DFT results

r²SCAN run on LaAu4Al [Cmmm, #65] finished: Al 3p electron count per atom (filled states) = 2.5, barycentre of the filled part of the Al 3p band referenced to the Fermi energy = -3.78 eV
r²SCAN+rVV10 run on BaAgSn2S6 [C2/c, #15] finished: Ag 4d electron count per atom (filled states) = 9.6, barycentre of the filled part of the Ag 4d band referenced to the Fermi energy = -4.04 eV, Ba 5p electron count per atom (filled states) = 6.0, barycentre of the filled part of the Ba 5p band referenced to the Fermi energy = -12.65 eV, Sn 5s electron count per atom (filled states) = 1.2, barycentre of the filled part of the Sn 5s band referenced to the Fermi energy = -8.58 eV
r²SCAN run on Sr2SmNbO6 [P21/c] finished: Sm 5d electron count per atom (filled states) = 1.3, occupied Sm 5d band center relative to the valence band maximum = -2.12 eV, Nb 4d electron count per atom (filled states) = 2.5, occupied Nb 4d band center relative to the valence band maximum = -3.06 eV, O 2p electron count per atom (filled states) = 5.0, occupied O 2p band center relative to the valence band maximum = -1.47 eV
r²SCAN run on RuAl14 [P4_2/mnm, #136] finished: Ru 4d electron count per atom (filled states) = 7.7, barycentre of the filled part of the Ru 4d band referenced to the Fermi energy = -2.92 eV, Al 3p electron count per atom (filled states) = 2.1, barycentre of the filled part of the Al 3p band referenced to the Fermi energy = -4.50 eV
r²SCAN+rVV10 run on MgMnSb2S4Br2 [C2/m] finished: Mn 3d electron count per atom (filled states) = 5.3, occupied Mn 3d band center relative to the valence band maximum = -2.68 eV, Sb 5s electron count per atom (filled states) = 1.9, occupied Sb 5s band center relative to the valence band maximum = -8.32 eV, Sb 5p electron count per atom (filled states) = 2.3, S 3p electron count per atom (filled states) = 4.8
r²SCAN+U run on SrAg3Mn4O12 [Im-3, #204] finished: Ag 4d electron count per atom (filled states) = 9.1, barycentre of the filled part of the Ag 4d band referenced to the Fermi energy = -4.70 eV, Mn 3d electron count per atom (filled states) = 4.9, barycentre of the filled part of the Mn 3d band referenced to the Fermi energy = -4.44 eV, O 2p electron count per atom (filled states) = 5.0, barycentre of the filled part of the O 2p band referenced to the Fermi energy = -3.90 eV
r²SCAN run on Mg2Pd2Si [C2/c, #15] finished: Pd 4d electron count per atom (filled states) = 9.5, barycentre of the filled part of the Pd 4d band referenced to the Fermi energy = -3.78 eV, Si 3p electron count per atom (filled states) = 3.4, barycentre of the filled part of the Si 3p band referenced to the Fermi energy = -3.66 eV
r²SCAN run on PtCu6Au3 [P21/m] finished: Pt 5d electron count per atom (filled states) = 9.2, barycentre of the filled part of the Pt 5d band referenced to the Fermi energy = -3.20 eV, Cu 3d electron count per atom (filled states) = 9.8, barycentre of the filled part of the Cu 3d band referenced to the Fermi energy = -2.58 eV, Au 5d electron count per atom (filled states) = 9.7, barycentre of the filled part of the Au 5d band referenced to the Fermi energy = -4.90 eV
r²SCAN run on BaRhIn [C2/m] finished: In 5p electron count per atom (filled states) = 2.3, barycentre of the filled part of the In 5p band referenced to the Fermi energy = -1.86 eV
r²SCAN run on LaRu4P3 [P4/mmm, #123] finished: La 5d electron count per atom (filled states) = 2.1, barycentre of the filled part of the La 5d band referenced to the Fermi energy = -2.95 eV, La 4f electron count per atom (filled states) = 0.2, barycentre of the filled part of the La 4f band referenced to the Fermi energy = -1.77 eV, Ru 4d electron count per atom (filled states) = 7.4, barycentre of the filled part of the Ru 4d band referenced to the Fermi energy = -2.68 eV
r²SCAN run on HfTaCo2 [Cmcm] finished: Hf 5d electron count per atom (filled states) = 3.2, barycentre of the filled part of the Hf 5d band referenced to the Fermi energy = -2.69 eV, Ta 5d electron count per atom (filled states) = 4.1, barycentre of the filled part of the Ta 5d band referenced to the Fermi energy = -2.52 eV, Co 3d electron count per atom (filled states) = 7.7, barycentre of the filled part of the Co 3d band referenced to the Fermi energy = -2.64 eV
r²SCAN run on half-Heusler TiRhSb [F-43m, #216] finished: Ti 3d electron count per atom (filled states) = 2.8, occupied Ti 3d band center relative to the valence band maximum = -1.72 eV, Rh 4d electron count per atom (filled states) = 8.4, occupied Rh 4d band center relative to the valence band maximum = -2.98 eV, Sb 5s electron count per atom (filled states) = 1.5, occupied Sb 5s band center relative to the valence band maximum = -10.05 eV
r²SCAN run on CsNi(CN)2Cl [I4/mmm] finished: Cs 5p electron count per atom (filled states) = 6.0, occupied Cs 5p band center relative to the valence band maximum = -7.53 eV, Ni 3d electron count per atom (filled states) = 8.4, occupied Ni 3d band center relative to the valence band maximum = -2.05 eV, C 2p electron count per atom (filled states) = 2.5, occupied C 2p band center relative to the valence band maximum = -4.57 eV
r²SCAN+rVV10 run on C12H13N5O5 [P2_1, #4] finished: C 2p electron count per atom (filled states) = 2.4, occupied C 2p band center relative to the valence band maximum = -5.49 eV, H 1s electron count per atom (filled states) = 0.5, occupied H 1s band center relative to the valence band maximum = -7.18 eV, O 2p electron count per atom (filled states) = 4.8, occupied O 2p band center relative to the valence band maximum = -4.27 eV
r²SCAN run on Rb2Tl2PtO6 [C2/m, #12] finished: Pt 5d electron count per atom (filled states) = 7.6, occupied Pt 5d band center relative to the valence band maximum = -3.49 eV, O 2p electron count per atom (filled states) = 4.9, occupied O 2p band center relative to the valence band maximum = -2.72 eV
r²SCAN run on HfNi4Ga [F-43m, #216] finished: Hf 5d electron count per atom (filled states) = 3.2, barycentre of the filled part of the Hf 5d band referenced to the Fermi energy = -3.25 eV, Ni 3d electron count per atom (filled states) = 8.8, barycentre of the filled part of the Ni 3d band referenced to the Fermi energy = -2.24 eV, Ga 4s electron count per atom (filled states) = 1.2, barycentre of the filled part of the Ga 4s band referenced to the Fermi energy = -7.57 eV